Computed values

Na3CoCr3O8 [R-3m]; r²SCAN+U shifted to the HSE06 gap; calculated onset above band gap 0.04 eV; onset of direct absorption at 10 per μm 2.52 eV; direct absorption at 589 nm 0.00 per μm; efficiency of an ideal solar cell 0.5 μm thick by direct absorption 18.3 %
SrCa7Mn6Al2O20 [P1]; r²SCAN+U; net moment 0.22 μB per atom
rock-salt YBi; r²SCAN + SOC (remark: The undoped crystal's own electrons and holes change the coefficient by 10 μV/K or more up to 10²¹ per cm³ at 300 K, up to 10²¹ at 600 K and up to 10²¹ at 900 K, and the second set's often at heavier doping and lower temperature too. Those values, of which some even have their sign reversed, hang on the overlap, and on giving electrons and holes the same relaxation time. r2SCAN can close a real gap. HSE06 gives these bands no gap); undoped Seebeck coefficient (300 K) -7 μV/K; undoped Seebeck coefficient (600 K) -13 μV/K; undoped Seebeck coefficient (900 K) -19 μV/K
Ca2PdZn7 [P-4m2]; r²SCAN; plasma frequency 5.79 eV; rms Fermi velocity 7.86 ×10⁵ m/s; resistivity times mean free path 12.1 ×10⁻¹⁶ Ω m²; lowest plasma frequency 3.84 eV; highest plasma frequency 6.54 eV; resistivity times mean free path along best axis 9.60 ×10⁻¹⁶ Ω m²
La6P2Te3Se [C2/m]; r²SCAN+rVV10; electrons per atom (filled shells, La 5d) 2.1; electrons per atom (filled shells, La 4f) 0.2; band centre from the Fermi level (filled shells, La 4f) -2.32 eV; electrons per atom (filled shells, P 3p) 3.7; band centre from the Fermi level (filled shells, P 3p) -2.73 eV; electrons per atom (filled shells, Te 5s) 1.6
C15H18N2O2S [P-1]; r²SCAN+rVV10; electrons per atom (filled shells, N 2p) 3.7; band centre from the valence band top (filled shells, N 2p) -6.10 eV; electrons per atom (filled shells, S 3p) 4.4; band centre from the valence band top (filled shells, S 3p) -1.23 eV
KTb2CuS4 [Cmcm], at 300 K; r²SCAN; lattice thermal conductivity (a) 4.6 W/(m K); lattice thermal conductivity (b) 2.1 W/(m K); lattice thermal conductivity (c) 2.5 W/(m K)
Sc2SbBi [P63/mmc], at 1 GPa; r²SCAN; lowest optical phonon at the zone centre (negative if imaginary) 59.01 cm⁻¹
BaAl5 [P6/mmm]; r²SCAN; states at the Fermi level per eV per atom of its element (Ba 5d) 0.37; states at the Fermi level per eV per atom of its element (Al 3p) 0.29
FeNi4Pt7 [P-1]; r²SCAN; field gradient Vzz (Fe) 1.94 ×10²¹ V/m²; field gradient's asymmetry (Fe) 0.60
Pd8Si2As [C2/m]; r²SCAN; electrons per atom (filled shells, As 4p) 3.5; band centre from the Fermi level (filled shells, As 4p) -4.79 eV
enargite-type Cu3PSe4, Mg(Cu), 2a site, fractional coordinates 0, 0.15, 0, growth limit where the defect forms most readily; r²SCAN with HSE06 band edges (remark: further charges may be stable); formation energy with Fermi level in mid gap 1.05 eV
Ca2Nb2O7 [Cmc21]; HSE (remark: without LO-TO splitting); top optical phonon 912 cm⁻¹
Ti4CuZn3 [P4/mmm]; r²SCAN; shear modulus 64.2 GPa; Young's modulus 163 GPa; Poisson ratio 0.27; density 6.21 g/cm³; hydrostatic bulk modulus 120 GPa; universal anisotropy index 1.3
TiRhCu2Ni2 [Imm2], 1/1 superlattice; PET-OMat-S (machine-learned potential); volume 12.4 Å³ per atom
Mo(100)/single-layer SnS2; r²SCAN+rVV10 (remark: the sheet didn't stay whole); unrelaxed work of separation 7.917 J/m²; spacing 1.306 Å; work function of the contact 3.893 eV; change of vacuum level on adding the sheet 1.750 eV
Ca4IrCu [C2/c]; r²SCAN; states at the Fermi level 0.51 per eV per atom
CsLaTiS4 [P21/m]; r²SCAN+rVV10; electron mass (along b) 1.3 m_e; electron mass (at 12° from c) 5.7 m_e; electron mass (at 12° from the normal to the bc plane) 9.6 m_e
Y2WO6 [P2/c]; HSE; calculated least direct gap 4.96 eV; density 6.82 g/cm³; energy above competing phases -25 meV/atom [measured: Y2WO6 (P21/m): density = 6630 kg/m³]
VW2B4 [Immm]; r²SCAN; interband ε2 (3 eV) 11; interband ε2 (5 eV) 11
K2TiHF7 [P21/m]; r²SCAN+U+rVV10; bulk modulus 24 GPa
CuNb3O8 [P21/c], H(i), in the growth environment that most promotes this defect; r²SCAN with HSE06 band edges (remark: further charges may be stable); formation energy with Fermi level in mid gap 1.05 eV
Si0.90625Ge0.09375/Si0.65625Ge0.34375 heterojunction on a (001) Si substrate; HSE06 + SOC; electron barrier from the first layer into the second 0.087 eV; hole barrier from the first layer into the second -0.258 eV; calculated first layer's gap 1.046 eV; calculated second layer's gap 0.875 eV
chalcopyrite ZnGeAs2; r²SCAN + SOC; valence split off energy 0.30 eV; valence spin splitting 1 meV; valence spin splitting coefficient α 0.18 eV Å; conduction spin splitting 0.00 meV